Computed values

MgAg6P4 in P-6m2, No. 187 was studied in MACE-MPA-0 (machine-learned potential), where its volume of the conventional unit cell (Z = 1) equals 194.7 Å³.

Cu2HgSnTe4 in Ama2, No. 40 was studied in BEEF-vdW, where its volume of the conventional unit cell (Z = 4) equals 1030 Å³ and its volume per atom equals 32.18 Å³.

Within DFT-r2SCAN, KAl2SbO6 in Cmcm, No. 63 is found to have a volume of the conventional unit cell (Z = 4) of 573.6 Å³ and a volume per atom of 14.34 Å³.

Within PET-OMat-S (machine-learned potential), HfScAl3 in C2, No. 5 is found to have a volume of the conventional unit cell (40 atoms) of 750.6 Å³.

Within rev-vdW-DF2, RhAl in P2/m, No. 10 is found to have a volume of the conventional unit cell (Z = 3) of 83.59 Å³ and a volume per atom of 13.93 Å³.

U2SbN2 in P-3m1, No. 164 was studied in OFR2, where its volume of the conventional unit cell (Z = 1) equals 91.85 Å³ and its volume per atom equals 18.37 Å³.

Cu3TaTe4 in P-43m was studied in DFT-PBE, where its volume of the conventional unit cell equals 216.9 Å³ and its number of atoms in the cell equals 8.

Within MACE-MPA-0 (machine-learned potential), Zr5Zn in P4/mmm, No. 123 is found to have a volume of the conventional unit cell of 130.8 Å³ and a number of formula units Z of 1.

Ge3SiO8 in P2/m was studied in DFT-PBEsol, where its volume of the conventional unit cell equals 108.3 Å³, its number of formula units Z equals 1 and its volume per atom equals 9.024 Å³.

Within DFT-r2SCAN, MgCdFe2S5 in P3m1 is found to have a volume of the conventional unit cell (9 atoms) of 185.8 Å³ and a volume per atom of 20.65 Å³.

Within r²SCAN+rVV10, CsTbCdCl6 in P312, No. 149 is found to have a volume of the conventional unit cell of 309.3 Å³ and a number of atoms in the cell of 9.

Within DFT-r2SCAN, ordered Sn0.5Ge0.5 in Imm2, No. 44 is found to have a volume of the conventional unit cell (20 atoms) of 577.4 Å³.

Within DFT-PBEsol, In4AuSbAs4 in Imm2, No. 44 is found to have a volume of the conventional unit cell (20 atoms) of 568.3 Å³.

GeSSe in P3m1, No. 156 was studied in PET-MAD-S 1.6+D3(BJ) (machine-learned potential), where its volume of the conventional unit cell (Z = 2) equals 127.2 Å³.

Within PET-MAD-S 1.6 (machine-learned potential), chalcopyrite AgInSe2 in I-42d is found to have a volume of the conventional unit cell (16 atoms) of 447.9 Å³.

CsTlCu2Br3Cl in P1, No. 1 was studied in DFT-PBEsol, where its volume of the conventional unit cell equals 261.6 Å³, its number of formula units Z equals 1 and its volume per atom equals 32.70 Å³.

Cu2WO4 in P-1, No. 2 was studied in r²SCAN+U+rVV10, where its volume of the conventional unit cell equals 340.5 Å³, its number of formula units Z equals 4 and its volume per atom equals 12.16 Å³.

Within SCAN, MgRuCoSi in F-43m, No. 216 is found to have a volume of the conventional unit cell (16 atoms) of 192.7 Å³.

Within SOGGA11, Pt5NiP in P4/mmm, No. 123 is found to have a volume of the conventional unit cell of 104.4 Å³ and a number of atoms in the cell of 7.

Ru2GaP in P21, No. 4 was studied in DFT-PBEsol, where its volume of the conventional unit cell (Z = 2) equals 107.6 Å³.

ScPtSi in Pnma, No. 62 was studied in DFT-r2SCAN, where its volume of the conventional unit cell equals 198.8 Å³, its number of atoms in the cell equals 12 and its volume per atom equals 16.57 Å³.

Within DFT-r2SCAN, KCu2TaS4 in Ama2 is found to have a volume of the conventional unit cell of 758.1 Å³, a number of formula units Z of 4 and a volume per atom of 23.69 Å³.

Within MS0, Nb2Pb in I4/mmm, No. 139 is found to have a volume of the conventional unit cell of 117.5 Å³ and a number of atoms in the cell of 6.

Within vdW-DF3-opt2, PbSc2Se4 in R-3m is found to have a volume of the conventional unit cell (hexagonal axes) of 532.4 Å³ and a number of atoms in the cell of 21.

In5GaN6 in P-4m2, No. 115 was studied in SCAN, where its volume of the conventional unit cell equals 177.7 Å³ and its number of formula units Z equals 1.

AgAu2Sb in Pmmm was studied in DFT-PBEsol, where its volume of the conventional unit cell (Z = 1) equals 83.80 Å³ and its volume per atom equals 20.95 Å³.

GaAl2Sb3 in C2221, No. 20 was studied in DFT-PBEsol, where its volume of the conventional unit cell equals 695.3 Å³ and its number of formula units Z equals 4.

AuBr in F-43m, No. 216 was studied in DFT-r2SCAN, where its volume of the conventional unit cell (8 atoms) equals 236.3 Å³ and its volume per atom equals 29.54 Å³.

Tl2MgSe4 in I-4, No. 82 was studied in r²SCAN+rVV10, where its volume of the conventional unit cell (Z = 2) equals 404.3 Å³.

Within DFT-PBEsol, rocksalt BaSe in Fm-3m, No. 225 is found to have a volume of the conventional unit cell (Z = 4) of 280.8 Å³.

Within HISS, B19 MoRh is found to have a volume of the conventional unit cell of 56.32 Å³ and a number of atoms in the cell of 4.

Within DFT-r2SCAN, K4Tc2NCl9 in P4/mmm, No. 123 is found to have a volume of the conventional unit cell of 432.8 Å³, a number of formula units Z of 1 and a volume per atom of 27.05 Å³.